Simulation summary

Zr$_{5}$Ga$_{3}$O (P6$_{3}$/mcm)
functional: r2SCAN
formation energy relative to the convex hull: 0.0 meV per atom
cohesive energy (E$_{coh}$): 5.60 eV per atom
density of states at the Fermi level: 0.54 per eV per atom
bare electronic specific heat coefficient γ: 11.43 mJ/(mol K²)
calculated density: 7.08 g/cc

SrAu$_{6}$Zn (P4/mmm)
functional: r2SCAN
formation energy relative to the convex hull: 75 meV per atom
cohesive energy (E$_{coh}$): 3.32 eV per atom
density of states at the Fermi level: 0.36 per eV per atom
bare electronic specific heat coefficient γ: 6.88 mJ/(mol K²)
calculated density: 13.34 g/cc
SOC-corrected formation energy: -0.343 eV per atom

Ti(AsO$_{4}$)F (C2/c)
functional: r2SCAN
vibrational entropy at 50 K: 8.4 J/(mol K)
vibrational entropy at 100 K: 31.5 J/(mol K)
vibrational entropy at 200 K: 84.0 J/(mol K)
vibrational entropy at 298 K: 129.5 J/(mol K)
vibrational entropy at 600 K: 230.3 J/(mol K)
vibrational entropy at 1000 K: 314.3 J/(mol K)

amorphous As18Ge15Se67
functional: r²SCAN+rVV10
remark: a learned potential made the glass
lattice vibrational entropy at room temperature: 4.94 k_B per atom
E$_{ZPE}$: 27.4 meV per atom